{"compound": "Cs2 F5 Fe1", "space_group": "P4/mmm", "system": "with the lattice vectors of Rb2FeF5", "method": "DFT-HSE06", "computed energy band gap [eV]": 4.75}